DFT results

monoclinic Ba2GeBi2 (P2_1/c)
functional: r²SCAN+rVV10
field gradient Vzz (Ge): 7.43 ×10²¹ V/m²
field gradient's asymmetry (Ge): 0.85
quadrupole coupling size (Ge): 35.2 MHz
highest NQR line (Ge): 5.52 MHz

orthorhombic Sc2GeP (Cmcm)
functional: DFT-r2SCAN
states at the Fermi level per eV per atom of its element (Sc 3d): 0.46
states at the Fermi level per eV per atom of its element (Ge 4s): 0.004
states at the Fermi level per eV per atom of its element (Ge 4p): 0.24
states at the Fermi level per eV per atom of its element (P 3p): 0.046

NaCaVCl6 (P-31c)
functional: DFT-HSE06
calculated least direct gap: 3.08 eV

orthorhombic Ir3B2 (Fdd2)
functional: DFT-r2SCAN
bulk modulus: 295 GPa

trigonal Zr2SnS5Se (P3m1), at 2 GPa
functional: PET-OMAD-S+D3(BJ) (machine-learned potential)
volume: 20.2 Å³/atom

InV0.75P0.25O4 (Cmcm), random alloy
functional: DFT-HSE06
calculated band gap: 4.70 eV

hexagonal Mg2Co3Ga (P6_3/mmc)
functional: DFT-r2SCAN
magnetic moment: 0.71 μB/atom

Ti2SnO6 (P-31m)
functional: TASK
remark: doubtful
hole mass (harmonic mean over directions): 1.531 m_e

monoclinic EuSnF7 (P2_1)
functional: DFT-r2SCAN
mean phonon frequency (Eu): 147 cm-1
mean phonon frequency (Sn): 229 cm-1
mean phonon frequency (F): 286 cm-1

tetragonal La2YInO (P4/mmm)
functional: r²SCAN+rVV10
mean Bader charge (La): 1.07 e
mean Bader charge (Y): 1.29 e
mean Bader charge (In): -1.90 e
mean Bader charge (O): -1.52 e

rhombohedral La2Rh3Ge (R-3m)
functional: DFT-r2SCAN
reflectance (450 nm): 49 %
reflectance (550 nm): 53 %
reflectance (633 nm): 55 %
reflectance (650 nm): 56 %

monoclinic Ca3Ni2Zn4 (C2/m)
functional: DFT-r2SCAN
electrons per atom (filled shells, Ni 3d): 9.1
band centre from the Fermi level (filled shells, Ni 3d): -1.54 eV
electrons per atom (filled shells, Zn 3d): 10
band centre from the Fermi level (filled shells, Zn 3d): -7.31 eV